MgCdInAsSe2 (P63mc), (10-10) surface
functional: r²SCAN
surface energy γ: 0.5 J/m^2

Ga2AlCrO6 (gallium aluminum chromium oxide) (R3), at T = 600 K
functional: r2SCAN+U
phononic part of the thermal conductivity: 7.0 W/m·K
k_L (no isotope scattering): 7.0 W/m·K
lattice thermal conductivity κ_L for 100 nm grains: 5.0 W/m·K
lattice thermal diffusivity α_L: 1.7 mm²/s
isochoric volumetric heat capacity: 4.01 MJ/(m³ K)
heat-capacity-weighted anharmonic linewidth-to-frequency ratio in percent: 2.9

Pb2V3O9 (lead vanadium oxide) (P1)
functional: r2SCAN+U
B/G: 1.86
v_l: 4.13 km/s
sound velocity v_T (shear mode): 2.31 km/s
average sound velocity: 2.57 km/s
θ_D: 321 K
minimum lattice thermal conductivity: 0.85 W/m·K

AlZn2O2N (Cmc21)
functional: r²SCAN
mass density: 5.00 g/cm³
energy relative to competing phases: 10 meV atom⁻¹
energy of cohesion: 4.53 eV atom⁻¹

MnRhSi (manganese rhodium silicide) (Pnma)
functional: r²SCAN
Drude plasma frequency: 3.25 eV
rms electron group velocity at E_F: 4.62 ×10⁵ m/s
ρ_0 × λ: 23.6 ×10⁻¹⁶ Ω m²
lowest free-carrier plasma energy: 3.05 eV
highest plasma frequency ω_p in any direction: 3.50 eV
ρλ product along the best axis: 20.0 ×10⁻¹⁶ Ω m²

Mg8PdIn2 (I4/mmm)
functional: r²SCAN
incompressibility: 50 GPa

Mg3Ta2O8 (Cmce), neutral Mg vacancy, site 8e at 0.25 0.13 0.25, Mg-rich
functional: r²SCAN
total moment difference (final − initial): 0.0 μB

YBi2WO8 (yttrium bismuth tungsten oxide) (Cmmm)
functional: r²SCAN
imaginary part of the dielectric constant due to interband transitions at 0.5 eV: 15
imaginary part of the dielectric constant due to interband transitions at 0.75 eV: 2.3
imaginary part of the dielectric constant due to interband transitions at 1 eV: 0.37
imaginary part of the dielectric constant due to interband transitions at 1.25 eV: 0.09
imaginary part of the dielectric constant due to interband transitions at 1.5 eV: 0.06
imaginary part of the dielectric constant due to interband transitions at 2 eV: 1.7

EuHfB2O6 (R-3)
functional: r2SCAN shifted to the HSE06 gap
long-wavelength refractive index: 1.79
ion-clamped dielectric constant: 3.21
index of refraction at 589 nm: 1.83
zero-frequency electronic birefringence Δn(0): 0.045
double refraction for 589 nm light: 0.039
Abbe number (ν_d): 25

ZrS3 (zirconium trisulfide) (P21/m), Fe_S (site 1 of 3), doped with 2.78% iron
functional: LDA
net μ_spin per cell: 2 μB
largest single-site spin moment (m_max): 2.217 μB

K3Ho2YO6 (potassium holmium yttrium oxide) (C2/m)
functional: r²SCAN
electric field gradient V_zz at Y: 8.57 ×10²¹ V/m²
η of the EFG at Y: 0.00

NiCuP2 (nickel copper phosphide) (P-3m1)
functional: r²SCAN
unit-cell edge length a: 3.546 Å
length of lattice vector c: 4.877 Å
mass density: 5.759 g/cm³
average distance from each atom to its closest neighbor: 2.325 Å
mean interatomic distance between nickel and its 8 nearest neighbouring atoms: 2.325 Å